Simulation summary

Within r2SCAN, ScSr₂SbO₆ in I4/m is found to have an energy separation between the two highest valence bands of 0.00 eV.

Within r2SCAN, La3Rh4In7 in C2/m is found to have a n(La 5d) per atom summed over filled states of 2.1, an occupied La 5d band center relative to the Fermi level of -2.34 eV, a n(La 4f) per atom summed over filled states of 0.2, an occupied La 4f band center relative to the Fermi level of -1.44 eV, a n(Rh 4d) per atom summed over filled states of 8.5 and an occupied Rh 4d band center relative to the Fermi level of -2.04 eV.

Within r2SCAN, Pt₁₀Na₃Si₅ in R32 is found to have an enthalpy of formation of -0.72 eV atom⁻¹.

N-type carriers in Sc₂C₃N₆ in C2/m was studied in r²SCAN with spin–orbit coupling, where its S at carrier concentration 1e+18 cm⁻³ and T = 300 K equals -604 μV/K, its S at carrier concentration 1e+19 cm⁻³ and T = 300 K equals -406 μV/K, its S at carrier concentration 1e+20 cm⁻³ and T = 300 K equals -208 μV/K and its S at carrier concentration 1e+21 cm⁻³ and T = 300 K equals -42 μV/K.

N-type carriers in B20 RhGe was studied in HSE06 with spin–orbit coupling, where its peak thermoelectric power factor per relaxation time at 300 K equals 2.6 ×10¹⁰ W/(m K² s), its peak thermoelectric power factor per relaxation time at 600 K equals 6.5 ×10¹⁰ W/(m K² s) and its peak thermoelectric power factor per relaxation time at 900 K equals 8.9 ×10¹⁰ W/(m K² s).

Within r2SCAN, Ta₂Bi₄O₁₁ in P-1 is found to have a volume of 14.6 Å³/atom.

Within r2SCAN, MoW₆Ta₅ in Immm is found to have a bulk modulus K of 264 GPa.

the (001) GeV₂O₆ surface in P-1 (top layer O, then V) was studied in r2SCAN, where its azimuthally averaged tensile surface stress equals 0.9 N/m.